Computed values

When Mo(SO4)2 (P-1) is calculated with r2SCAN+U+rVV10, the elastic constant C44 is 5.3 GPa, the elastic constant C55 is 18.5 GPa, the elastic constant C66 is 24.8 GPa, the elastic constant C14 is -1.1 GPa, the elastic constant C15 is -2.4 GPa and the elastic constant C16 is -4.6 GPa.
We ran DFT-r2SCAN on V4Ir5Al (P4/mmm) and found that its elastic constant C11 is 521 GPa, its elastic constant C12 is 90.6 GPa, its elastic constant C13 is 195 GPa, its elastic constant C33 is 419 GPa, its elastic constant C44 is 165 GPa and its elastic constant C66 is 96.1 GPa.
We ran DFT-r2SCAN on Ba2Ir3O8 (C2/m) and found that its elastic constant C44 is 40.3 GPa, its elastic constant C55 is 49.6 GPa, its elastic constant C66 is 11.5 GPa, its elastic constant C15 is -2.4 GPa, its elastic constant C25 is -7.1 GPa and its elastic constant C35 is -15.4 GPa.
When C15H12BrFN2O4 (P1) is calculated with r2SCAN+rVV10, the elastic constant C24 is 0.9 GPa, the elastic constant C25 is -0.1 GPa, the elastic constant C26 is -0.6 GPa, the elastic constant C34 is 0.2 GPa, the elastic constant C35 is 4.1 GPa and the elastic constant C36 is 2.6 GPa.
We ran r2SCAN+rVV10 on MnSb2Te4 (C2/m) and found that its elastic constant C46 is -0.2 GPa.
When LaGeSbO6 (P312) is calculated with DFT-r2SCAN, the elastic constant C11 is 289 GPa, the elastic constant C12 is 134 GPa, the elastic constant C13 is 96.5 GPa, the elastic constant C33 is 195 GPa, the elastic constant C44 is 60.9 GPa and the elastic constant C15 is 28.1 GPa.
When Eu3Ga4Ge6 (C2/m) is calculated with DFT-r2SCAN, the elastic constant C11 is 103 GPa, the elastic constant C12 is 46.0 GPa, the elastic constant C13 is 26.9 GPa, the elastic constant C22 is 115 GPa, the elastic constant C23 is 40.2 GPa and the elastic constant C33 is 105 GPa.
When KUO2(NO3)3 (C2/c) is calculated with DFT-r2SCAN, the elastic constant C46 is -2.5 GPa.
We ran r2SCAN+rVV10 on Sr2SnTe4 (Ama2) and found that its elastic constant C44 is 14.4 GPa, its elastic constant C55 is 11.0 GPa and its elastic constant C66 is 11.6 GPa.
We ran DFT-r2SCAN on Gd2Hf2O7 (C2/m) and found that its elastic constant C46 is 18.8 GPa.
When MgAu6In (Amm2) is calculated with DFT-r2SCAN, the elastic constant C44 is 16.8 GPa, the elastic constant C55 is 22.0 GPa and the elastic constant C66 is 21.1 GPa.
We ran r2SCAN+rVV10 on La2Y2O (P4/mmm) and found that its elastic constant C11 is 84.7 GPa, its elastic constant C12 is 27.0 GPa, its elastic constant C13 is 44.1 GPa, its elastic constant C33 is 126 GPa, its elastic constant C44 is 47.5 GPa and its elastic constant C66 is 43.5 GPa.
When ErSF (P4/nmm) is calculated with DFT-r2SCAN, the elastic constant C11 is 205 GPa, the elastic constant C12 is 84.0 GPa, the elastic constant C13 is 82.7 GPa, the elastic constant C33 is 188 GPa, the elastic constant C44 is 64.3 GPa and the elastic constant C66 is 88.7 GPa.
When Sb2S3 (C2/m) is calculated with r2SCAN+rVV10, the elastic constant C11 is 27.5 GPa, the elastic constant C12 is 17.7 GPa, the elastic constant C13 is 9.6 GPa, the elastic constant C22 is 99.1 GPa, the elastic constant C23 is 15.9 GPa and the elastic constant C33 is 22.5 GPa.
When Pr2WC2 (P4_2/mnm) is calculated with DFT-r2SCAN, the elastic constant C11 is 252 GPa, the elastic constant C12 is 78.4 GPa, the elastic constant C13 is 89.8 GPa, the elastic constant C33 is 188 GPa, the elastic constant C44 is 65.9 GPa and the elastic constant C66 is 81.5 GPa.
When C3H14FGe2InN2O7 (P-1) is calculated with r2SCAN+rVV10, the elastic constant C44 is 15.9 GPa, the elastic constant C55 is 11.6 GPa, the elastic constant C66 is 19.6 GPa, the elastic constant C14 is 0.9 GPa, the elastic constant C15 is 5.5 GPa and the elastic constant C16 is -1.6 GPa.
We ran DFT-r2SCAN on HfPdPtAu (I-4m2) and found that its elastic constant C11 is 271 GPa, its elastic constant C12 is 175 GPa, its elastic constant C13 is 161 GPa, its elastic constant C33 is 304 GPa, its elastic constant C44 is 102 GPa and its elastic constant C66 is 116 GPa.
We ran DFT-r2SCAN on EuF3 (Pnma) and found that its elastic constant C44 is 49.4 GPa, its elastic constant C55 is 59.8 GPa and its elastic constant C66 is 51.8 GPa.
We ran DFT-r2SCAN on Fe3Ir (Pmmn) and found that its elastic constant C11 is 360 GPa, its elastic constant C12 is 76.3 GPa, its elastic constant C13 is 83.7 GPa, its elastic constant C22 is 360 GPa, its elastic constant C23 is 151 GPa and its elastic constant C33 is 340 GPa.
We ran DFT-r2SCAN on Y10Mn13C18 (I-43m) and found that its elastic constant C11 is 301 GPa, its elastic constant C12 is 62.1 GPa and its elastic constant C44 is 86.1 GPa.
We ran r2SCAN+rVV10 on layered monoclinic GeSe2 and found that its elastic constant C44 is 4.9 GPa, its elastic constant C55 is 5.2 GPa, its elastic constant C66 is 14.7 GPa, its elastic constant C15 is -0.8 GPa, its elastic constant C25 is 1.1 GPa and its elastic constant C35 is -0.3 GPa.
When FeRh5Cu2 (I4/mmm) is calculated with DFT-r2SCAN, the elastic constant C11 is 322 GPa, the elastic constant C12 is 178 GPa, the elastic constant C13 is 188 GPa, the elastic constant C33 is 275 GPa, the elastic constant C44 is 136 GPa and the elastic constant C66 is 128 GPa.
We ran DFT-r2SCAN on Ca3MgZn (Cmcm) and found that its elastic constant C44 is 23.5 GPa, its elastic constant C55 is 12.6 GPa and its elastic constant C66 is 23.0 GPa.
We ran DFT-r2SCAN on Ba3H2As4O14 (C2/c) and found that its elastic constant C46 is 4.3 GPa.
We ran DFT-r2SCAN on TlCu3Se2 (C2/m) and found that its elastic constant C44 is 12.1 GPa, its elastic constant C55 is 16.8 GPa, its elastic constant C66 is 14.6 GPa, its elastic constant C15 is -5.4 GPa, its elastic constant C25 is 2.8 GPa and its elastic constant C35 is 0.7 GPa.
When LaGaSi (I4_1md) is calculated with DFT-r2SCAN, the elastic constant C11 is 114 GPa, the elastic constant C12 is 56.5 GPa, the elastic constant C13 is 51.1 GPa, the elastic constant C33 is 187 GPa, the elastic constant C44 is 60.6 GPa and the elastic constant C66 is 72.3 GPa.
When Rb4B9S9 (P-1) is calculated with DFT-r2SCAN, the elastic constant C11 is 27.9 GPa, the elastic constant C12 is 13.1 GPa, the elastic constant C13 is 10.3 GPa, the elastic constant C22 is 26.6 GPa, the elastic constant C23 is 10.0 GPa and the elastic constant C33 is 22.4 GPa.
When Cs2HfMo3O12 (C2/c) is calculated with DFT-r2SCAN, the elastic constant C11 is 36.6 GPa, the elastic constant C12 is 8.7 GPa, the elastic constant C13 is 24.3 GPa, the elastic constant C22 is 31.6 GPa, the elastic constant C23 is 22.1 GPa and the elastic constant C33 is 76.6 GPa.
When NaAuI6 (P-1) is calculated with r2SCAN+rVV10, the elastic constant C45 is 0.6 GPa, the elastic constant C46 is -1.3 GPa and the elastic constant C56 is 5.6 GPa.
When TlNb2PS10 (Pc) is calculated with r2SCAN+rVV10 and r2SCAN, the elastic constant C46 is -0.4 GPa.
We ran DFT-r2SCAN on AgAlMo2O8 (C2/c) and found that its elastic constant C44 is 27.1 GPa, its elastic constant C55 is 19.2 GPa, its elastic constant C66 is 36.0 GPa, its elastic constant C15 is 3.2 GPa, its elastic constant C25 is 7.6 GPa and its elastic constant C35 is 15.0 GPa.
When Cu2Cr3SnS8 (R-3m) is calculated with DFT-r2SCAN, the elastic constant C11 is 141 GPa, the elastic constant C12 is 62.2 GPa, the elastic constant C13 is 65.2 GPa, the elastic constant C33 is 155 GPa, the elastic constant C44 is 38.8 GPa and the elastic constant C14 is 3.2 GPa.